When Ir2CoNiRh2Al8 (Imm2) is calculated with MACE-MPA-0 (machine-learned potential), the cell volume V (Z = 2) is 406.4 Å³.
When isoferroplatinum (FePt₃) is calculated with EAM (force field) (remark: not the ground state), the volume of the unit cell (4 atoms) is 55.68 Å³.
When rock-salt SnS (Fm3̄m) is calculated with GGA-PBE, the unit-cell volume (8 atoms) is 199.5 Å³ and the volume per atom is 24.93 Å³.
When ZrTi₃Ge₂ (Fmm2) is calculated with GGA-PBEsol (remark: doubtful: it relaxed to a cell whose proportions differ from the given one's by over 8%), the conventional cell volume is 401.1 Å³, the number of formula units Z is 4 and the volume per atom is 16.71 Å³.
When cubic K₃AlF₆ is calculated with r2SCAN0, the unit cell volume (40 atoms) is 615.2 Å³.
When CuNO3 (R-3c) is calculated with MACE-MPA-0+D3(BJ) (machine-learned potential), the unit cell volume (hexagonal axes, Z = 6) is 310.5 Å³.
We ran r²SCAN on TiNbO₄ (Cmmm) and found that its unit cell volume (Z = 2) is 133.7 Å³.
We ran EAM (force field) on TiPt₂Pd (P4mm) and found that its cell volume V is 62.26 Å³, its number of atoms in the cell is 4 and its volume per atom is 15.56 Å³.
We ran GGA-PBEsol on Mn₅CuGe₂ (Amm2) and found that its cell volume (Z = 2) is 187.1 Å³.
When Cs₃RbMn₂Cl₈ (P3̄m1) is calculated with r2SCAN+U+rVV10, the volume of the conventional unit cell is 488.9 Å³, the number of formula units Z is 1 and the volume per atom is 34.92 Å³.
We ran r²SCAN on SmPt₂Si₂ (P4/nmm) and found that its volume of the conventional unit cell is 174.9 Å³, its number of atoms in the cell is 10 and its volume per atom is 17.49 Å³.
When YScIn₂N₄ (Fmmm) is calculated with PET-OMat-S (machine-learned potential), the cell volume is 840.6 Å³ and the number of atoms in the cell is 64.
We ran GGA-PBEsol on CrPt5 (P4/mmm) and found that its volume of the conventional unit cell is 86.33 Å³, its number of atoms in the cell is 6 and its volume per atom is 14.39 Å³.
We ran HSE06 on β-cristobalite SiO2 (I-42d) and found that its volume of the conventional unit cell (12 atoms) is 184.4 Å³.
We ran GGA-PBE on Si₆GeSn₅ (P3m1) and found that its unit cell volume (Z = 1) is 322.0 Å³.
When LiNbO3-type ZnTiO3 (R3c) is calculated with LDA, the volume of the unit cell (hexagonal axes, 30 atoms) is 297.6 Å³.
We ran r2SCAN+rVV10 on K₂CuMnCl₆ (Pbam) and found that its unit cell volume (Z = 2) is 459.4 Å³ and its volume per atom is 22.97 Å³.
When CsBa₂ (P6₃/mmc) is calculated with PW91, the cell volume V is 791.9 Å³ and the number of atoms in the cell is 12.
We ran r²SCAN on ScWB₄ (Pmmm) and found that its conventional cell volume (6 atoms) is 54.60 Å³.
We ran PET-OMAD-S (machine-learned potential) on BaCaMg₄Bi₄ (Cmmm) and found that its unit-cell volume is 606.5 Å³ and its number of formula units Z is 2.
We ran GGA-PBEsol on InGaAs₂ (Imma) and found that its unit cell volume is 663.2 Å³, its number of atoms in the cell is 32 and its volume per atom is 20.73 Å³.
When NbMo (Pm3̄m) is calculated with PW91, the volume of the conventional unit cell is 33.95 Å³, the number of atoms in the cell is 2 and the volume per atom is 16.97 Å³.
We ran GGA-PBEsol on PbHg₂ZnTe₄ (R3m) and found that its volume of the conventional unit cell (hexagonal axes, Z = 3) is 848.3 Å³.
We ran PET-OMat-S+D3(BJ) (machine-learned potential) on Cd4HgS5 (R3m) and found that its volume of the conventional unit cell (hexagonal axes) is 760.3 Å³ and its number of formula units Z is 3.